Within DFT-r2SCAN, WMo glass (atomic ratio W:Mo = 55:45) (remark: a learned potential made the glass; some cells are partly ordered; this method failed its lab check) is found to have an overall thermal conductivity λ at 300 K of 7.18 W/(m·K), an electronic thermal conductivity at 300 K of 6.55 W/(m·K) and a lattice component of the thermal conductivity at 300 K of 0.63 W/(m·K). Within PBEsol+DMFT, neutral antisite La on the Ni sublattice (La_Ni) in La4NiGa3 (No. 25) (32-atom supercell) is found to have a largest paramagnetic-state d-shell local moment at long times of 0.064 Bohr magnetons and a maximum instantaneous local moment of a d shell of 1.022 Bohr magnetons. FeIn2PuO8 (No. 65) (for T = 300 K) was studied in r²SCAN+U, where its median vg of heat-carrying phonons along the direction of lowest κ equals 1.8 km/s and its median phonon scattering time for heat-carrying modes in the direction of poorest heat conduction equals 5.8 ps. Cu2CdSnTe4 (I-42m) (+1.6% uniaxial strain along [001]) was studied in DFT-r2SCAN, where its V/N equals 30.4 Å³ per atom. Tl3Bi3USe8 (No. 166) was studied in r²SCAN+rVV10, where its E above hull equals 14 meV atom⁻¹, its atomization energy per atom equals 3.52 eV per atom, its mass density equals 7.51 g/cc and its DFT+SOC formation energy equals -0.609 eV per atom. Y3Sc3IrSi2 (No. 189) was studied in DFT-r2SCAN, where its shortest Sc–Ir distance equals 2.77 Å, its shortest Sc–Si distance equals 2.90 Å and its shortest Y–Ir distance equals 3.08 Å. Within r²SCAN+rVV10, cubic ZrN(100) on top of cubic CsPbF3(100) (remark: this method failed a lab check: work of separation) is found to have a separation work of 1.17 J m-2. Within r²SCAN+rVV10 with HSE06 band edges, Sn on Bi's site in Bi2Se2S (R3m) (site 3a at 0 0 0.2, in the growth that favours it most) (remark: further charges may be stable) is found to have a formation energy in the +1 charge state with the Fermi level at the valence band maximum of -0.38 eV, a formation energy in the 0 charge state with the Fermi level at the valence band maximum of 0.47 eV and a formation energy in the -1 charge state with the Fermi level at the valence band maximum of 1.15 eV. Ni on V's site in AlVO4 (C2/m) was studied in r²SCAN with HSE06 band edges (remark: further charges may be stable), where its FWHM at 300 K of the luminescence from hole capture by a centre of charge -2 equals 0.54 eV. Within r²SCAN and PBEsol+U, MnTiVSe2S2 (No. 8) (remark: signs depend on the cell's orientation) is found to have a piezo constant e31 of -0.03 C/m2, a piezo constant e32 of 0.11 C/m2, a piezo constant e33 of -0.31 C/m2 and a piezo constant e35 of -0.15 C/m2. Within DFT-r2SCAN, CaScO(BO3) (Pnma) is found to have a shortest B–O distance of 1.37 Å, a shortest Sc–O distance of 2.07 Å and a shortest Ca–O distance of 2.31 Å. Hf2GaTe (No. 63) was studied in r²SCAN+rVV10, where its Fermi-level density of states g(EF) in the presence of SOC equals 0.31 per eV per atom. Within DFT-r2SCAN, KCdAsO4 (R-3) is found to have a main component Vzz of the EFG tensor at As of -6.18 ×10²¹ V/m², an EFG asymmetry (As) of 0.00, a magnitude of e²qQ/h at the As site of 46.5 MHz and a highest As NQR frequency of 23.2 MHz. A neutral Rh vacancy (site 3 of 4) in Ti2MoRh9 (P4/mmm) (48-atom cell) was studied in DFT-r2SCAN, where its mean radial shift ⟨Δr⟩ of the defect's first neighbours (negative if inward) equals -0.022 Å and its displacement d_max of the most displaced host atom equals 0.033 Å. Within DFT-HSE06, Cs4K3NaF8 (No. 166) is found to have a calculated band-gap energy of 7.55 eV. Y2CuZn2 (No. 12) was studied in DFT-r2SCAN, where its E_form equals -0.34 eV per atom. Within HSE06+D3, a 2D slab of WMoSe2Te2 (No. 8) (layer count 2) is found to have a cleaving energy of 0.35 J m-2. Rb2KPuF6 (No. 12) was studied in r²SCAN+U, where its E above hull equals 37 meV atom⁻¹ and its mass density equals 4.50 g/cc. Within DFT-r2SCAN, Nb5GaAs2 (No. 140) is found to have an avg. Im ε_inter for λ from 800 to 2500 nm of 43. Within DFT-r2SCAN, Pd2Pt3B2 (No. 12) is found to have an interband ε2 at 0.5 eV of 48, an interband ε2 at 0.75 eV of 49, an interband ε2 at 1 eV of 39, an interband ε2 at 1.25 eV of 25, an interband ε2 at 1.5 eV of 22 and an interband ε2 at 2 eV of 15. Within DFT-r2SCAN, CeV2Al20 (No. 227) is found to have a N(EF) of 0.38 per eV per atom. CuSnF6 (No. 2) was studied in PBEsol+U, where its static k value equals 5.8. TiSiGe (No. 38) (+0.75% biaxial strain parallel to (010)) was studied in DFT-r2SCAN, where its V/N equals 15.3 Å³ per atom. Sr5OSe4 (No. 79) was studied in r²SCAN+rVV10, where its main component Vzz of the EFG tensor at O equals -1.14 ×10²¹ V/m², its EFG asymmetry (O) equals 0.00, its magnitude of e²qQ/h at the O site equals 0.707 MHz, its highest O NQR frequency equals 0.212 MHz, its main component Vzz of the EFG tensor at Se equals -2.78 ×10²¹ V/m² and its EFG asymmetry (Se) equals 0.18.